Computed values

K₄Y₃ScTe₈ in R-3m, no. 166 | r2SCAN+rVV10 | centre of gravity of the occupied Te 5s states with respect to the top of the valence band -10.22 eV | number of electrons in occupied 5p states per Te atom 4.9 | centre of gravity of the occupied Te 5p states with respect to the top of the valence band -1.81 eV
CsMgInCl₆ in P312, no. 149 | r2SCAN+rVV10 | centre of gravity of the occupied Cl 3p states with respect to the top of the valence band -1.03 eV
K2CeBiSe4 in P2/m | r2SCAN+rVV10 | centre of gravity of the occupied Bi 6s states with respect to the top of the valence band -11.11 eV | number of electrons in occupied 6p states per Bi atom 2.2 | number of electrons in occupied 4p states per Se atom 4.8 | centre of gravity of the occupied Se 4p states with respect to the top of the valence band -2.72 eV
FrAuUTe3 in Cmcm | r2SCAN+rVV10 | centre of gravity of the occupied Te 5s states with respect to the top of the valence band -10.75 eV | number of electrons in occupied 5p states per Te atom 4.5 | centre of gravity of the occupied Te 5p states with respect to the top of the valence band -2.14 eV
CsBi₂CuS₄ in Cmc2₁, no. 36 | r2SCAN+rVV10 | centre of gravity of the occupied Cu 3d states with respect to the top of the valence band -1.70 eV | number of electrons in occupied 3p states per S atom 4.8 | centre of gravity of the occupied S 3p states with respect to the top of the valence band -3.02 eV
Au₂Ga₂Se₃S in C2, no. 5 | DFT-r2SCAN | centre of gravity of the occupied Se 4p states with respect to the top of the valence band -2.63 eV | number of electrons in occupied 3p states per S atom 4.6 | centre of gravity of the occupied S 3p states with respect to the top of the valence band -3.76 eV
KLaZnS₃ in Pnma, no. 62 | DFT-r2SCAN | centre of gravity of the occupied Zn 3d states with respect to the top of the valence band -6.07 eV | number of electrons in occupied 3p states per S atom 5.0 | centre of gravity of the occupied S 3p states with respect to the top of the valence band -1.66 eV
K2Bi2SnS6 in C2/m | r2SCAN+rVV10 | centre of gravity of the occupied Sn 5s states with respect to the top of the valence band -7.94 eV | number of electrons in occupied 5p states per Sn atom 2.0 | number of electrons in occupied 3p states per S atom 4.8 | centre of gravity of the occupied S 3p states with respect to the top of the valence band -2.15 eV
NpI₂Br₂ in P2/m, no. 10 | r2SCAN+rVV10 | centre of gravity of the occupied Br 4p states with respect to the top of the valence band -2.76 eV
Tl₂Nb₃Br₉ in C2/m, no. 12 | r2SCAN+rVV10 | centre of gravity of the occupied Br 4p states with respect to the top of the valence band -3.65 eV
Rb3(B12H12)I in R-3m | DFT-r2SCAN | centre of gravity of the occupied I 5p states with respect to the top of the valence band -0.24 eV
RbAgUS₃ in Cmcm, no. 63 | r2SCAN+rVV10 | centre of gravity of the occupied U 5f states with respect to the top of the valence band -0.93 eV | number of electrons in occupied 3p states per S atom 4.7 | centre of gravity of the occupied S 3p states with respect to the top of the valence band -3.10 eV
ZnIn₂TeS₃ in P1, no. 1 | r2SCAN+rVV10 | centre of gravity of the occupied Te 5s states with respect to the top of the valence band -10.48 eV | number of electrons in occupied 5p states per Te atom 4.4 | centre of gravity of the occupied Te 5p states with respect to the top of the valence band -1.95 eV | number of electrons in occupied 3p states per S atom 4.8 | centre of gravity of the occupied S 3p states with respect to the top of the valence band -2.70 eV
CmH₂Br in R-3m, no. 166 | r2SCAN+rVV10 | centre of gravity of the occupied Br 4p states with respect to the top of the valence band -3.17 eV
Ag₃Bi₃TiS₈ in R-3m, no. 166 | DFT-r2SCAN | centre of gravity of the occupied Ti 3d states with respect to the top of the valence band -3.18 eV | number of electrons in occupied 3p states per S atom 4.7 | centre of gravity of the occupied S 3p states with respect to the top of the valence band -3.21 eV
TlPtH₂Cl₈ in C2/m, no. 12 | r2SCAN+rVV10 | centre of gravity of the occupied H 1s states with respect to the top of the valence band -6.13 eV | number of electrons in occupied 3p states per Cl atom 5.3 | centre of gravity of the occupied Cl 3p states with respect to the top of the valence band -2.86 eV
KH2SI in Pmma | r2SCAN+rVV10 | centre of gravity of the occupied I 5p states with respect to the top of the valence band -0.44 eV
MgSn₂Te₄ in C2/m, no. 12 | r2SCAN+rVV10 | centre of gravity of the occupied Te 5p states with respect to the top of the valence band -2.71 eV
HgGa₂Te₃S in P1, no. 1 | r2SCAN+rVV10 | centre of gravity of the occupied Te 5s states with respect to the top of the valence band -10.77 eV | number of electrons in occupied 5p states per Te atom 4.4 | centre of gravity of the occupied Te 5p states with respect to the top of the valence band -2.21 eV | number of electrons in occupied 3p states per S atom 4.7 | centre of gravity of the occupied S 3p states with respect to the top of the valence band -3.00 eV
CsSrLaBr₆ in P-31c, no. 163 | r2SCAN+rVV10 | centre of gravity of the occupied Br 4p states with respect to the top of the valence band -0.73 eV
AcH₂Br in P-3m1, no. 164 | r2SCAN+rVV10 | centre of gravity of the occupied Br 4p states with respect to the top of the valence band -2.08 eV
K2BiCrSe4 in P2/m | r2SCAN+rVV10 | centre of gravity of the occupied Cr 3d states with respect to the top of the valence band -2.15 eV | number of electrons in occupied 4p states per Se atom 4.8 | centre of gravity of the occupied Se 4p states with respect to the top of the valence band -2.27 eV
Rb2ZnP2Se6 in P-1 | r2SCAN+rVV10 | centre of gravity of the occupied Se 4p states with respect to the top of the valence band -2.02 eV
thiospinel Lu₂FeS₄ | DFT-r2SCAN | centre of gravity of the occupied S 3p states with respect to the top of the valence band -3.31 eV